Simulation summary

With SCAN+rVV10, we obtain for a neutral Pt vacancy in ScRhPtZn (space group F-43m) (32-atom cell, from the pure elements) (remark: doubtful: it includes the strain energy of another functional's geometry) a defect formation energy of 2.42 eV.